{"formula": "KSr2YPtZn3", "sg": "P3m1, no. 156", "xc": "DFT (r2SCAN)", "total magnetic moment [μB per formula unit]": 0.00}
{"formula": "RuVO3", "sg": "R-3", "xc": "hybrid DFT (HSE06)", "remark": "doubtful; another spin order may be lower", "total spin moment [μB/formula unit]": 1.0}
{"formula": "Y2ZnN2S", "sg": "P63/mmc", "xc": "DFT (r2SCAN)", "total magnetic moment [μB per formula unit]": 0.00}
{"formula": "Na2UNp2Se6", "sg": "C2/m, no. 12", "xc": "r2SCAN+rVV10", "total spin moment per formula unit [μB]": 10.00}
{"formula": "TaS2Cl2", "sg": "Fddd, no. 70", "xc": "DFT (r2SCAN)", "magnetic moment per formula unit [μB]": 0.00}
{"formula": "HfVSn3S10", "sg": "P3m1, no. 156", "xc": "r2SCAN+D3(BJ)", "remark": "another spin order may be lower", "net magnetic moment [μB/formula unit]": 1.00}
{"formula": "Rh2CuBi6", "sg": "Cm, no. 8", "xc": "DFT (r2SCAN)", "net magnetic moment [μB/formula unit]": 0.00}
{"formula": "Pd2O(SO4)", "sg": "P-1, no. 2", "xc": "r2SCAN+rVV10", "total spin moment [μB per formula unit]": 0.00}